First-principles data

[LAK] CoTi (Pm-3m): unit cell volume (2 atoms) = 28.34 Å³
[MACE-MPA-0 (machine-learned potential)] wurtzite ZnTe: volume of the unit cell = 119.7 Å³, number of formula units Z = 2, volume per atom = 29.92 Å³
[DFT (r2SCAN)] HfPtSe2Te2 (P2/m): unit cell volume (Z = 1) = 161.9 Å³, volume per atom = 26.99 Å³
[DFT (r2SCAN)] V3Cu (Cmmm): cell volume (Z = 2) = 102.1 Å³